r2SCAN meta-GGA gives NiSnTe (nickel tin telluride) [Pca2_1, No. 29] an abs. cross section per particle volume (small sphere in water, 400–700 nm) of 9.7 μm²/μm³ and an abs. cross section per particle volume (small sphere in water, 700–1350 nm) of 2.6 μm²/μm³.
r2SCAN shifted to the HSE06 gap gives LiCmOSe [P4/nmm, No. 129] a direct absorption edge (α = 1 μm⁻¹) of 3.78 eV, a calculated onset–gap separation (E_onset − E_gap) of 0.40 eV, a direct absorption edge (α = 10 μm⁻¹) of 4.16 eV, a coefficient of direct absorption for 589 nm light of 0.00 per μm and a theoretical maximum power conversion efficiency of a 0.5 μm thick solar cell from direct absorption of 0.9 %.
r2SCAN+SOC predicts that electrons in BaAg2SnSe2S2 [C2] (remark: The undoped crystal's own electrons and holes change the coefficient by 10 μV/K or more up to 10¹⁸ per cm³ at 900 K, and the second set's often at heavier doping and lower temperature too. Those values hang on the gap, and on giving electrons and holes the same relaxation time. r2SCAN usually makes a gap too narrow. HSE06 gives these bands a gap of 1.14 eV) has a maximum PF/τ at room temperature of 4.0 ×10¹⁰ W/(m K² s), a maximum PF/τ at 600 K of 9.1 ×10¹⁰ W/(m K² s) and a maximum PF/τ at 900 K of 12 ×10¹⁰ W/(m K² s).
r2SCAN+U predicts that a (010)-oriented surface of ZnFeF4 (zinc iron fluoride) [Cmmm, No. 65] (F-terminated, with ZnFeF2 beneath, from the bulk band edges) has a surface electron affinity (EA) of 3.52 eV.
r2SCAN meta-GGA gives Zn2Ga2O5 [C2/m] an average volume per atom of 10.3 A^3/atom.
r2SCAN+rVV10 gives amorphous Ge25Sb25Se50 (remark: a learned potential made the glass) an electronic contribution to the dielectric constant of 12.6 and an ε_s of 27.4.
r2SCAN shifted to the HSE06 gap gives Li5PuO6 (lithium plutonium oxide) [C2/m, No. 12] a refractive index at 589 nm approximately along c* of 2.24, a RI at 589 nm (along b) of 2.25 and a n(589 nm) at 3° from the a axis of 2.26.
r2SCAN meta-GGA predicts that Ba2Cu2US5 (barium copper uranium sulfide) [C2/m, No. 12] has a formation energy relative to the convex hull of 0.0 meV atom⁻¹, a cohesive energy of 4.92 eV per atom and a density of 5.66 g/cm³.